Calculated properties

crystal & space group & system & functional & result \\
\hline
NiPd3Te2 & Ibam & - & r²SCAN & calculated electronic band gap E$_{g}$ with SOC included 0.00 eV \\
Ag2Au3Ga2 & C2/m & - & r²SCAN & calculated electronic band gap E$_{g}$ with SOC included 0.00 eV \\
orthorhombic Ca$_{2}$NiPtSn$_{4}$ & Amm2 & - & r²SCAN & calculated electronic band gap E$_{g}$ with SOC included 0.00 eV \\
monoclinic Y$_{4}$AlTeSe$_{2}$ & P2/m & - & r2SCAN+rVV10 & calculated electronic band gap E$_{g}$ with SOC included 0.00 eV \\
trigonal ZnNb$_{6}$Te$_{8}$ & P$\bar{3}$ & - & HSE06 & calculated electronic band gap E$_{g}$ with SOC included 0.00 eV \\
monoclinic Mg$_{31}$SnTe$_{24}$S$_{8}$ & Cm & - & HSEsol & calculated electronic band gap E$_{g}$ with SOC included 2.23 eV; density 3.58 g/cm3; decomposition energy (negative if stable) 69 meV atom⁻¹ \\
monoclinic Ag$_{5}$BiSe$_{6}$ & C2/m & - & r²SCAN & calculated electronic band gap E$_{g}$ with SOC included 0.00 eV \\
orthorhombic Ba$_{2}$TaAs$_{3}$ & Pnma & temperature: 300, carriers: electrons, doping: 19 & r2SCAN's bands with HSE06's correction to the gap (with spin-orbit coupling) & calculated electronic band gap E$_{g}$ with SOC included 0.85 eV \\